Computed values

Crystal & Space group & Method & Formation energy referenced to the C2/m phases of InSbSeTe2 and InSbSTe2 [meV atom⁻¹] \\
\hline
In2Sb2SeSTe4 & Cm & r2SCAN+D4 & 3.379 \\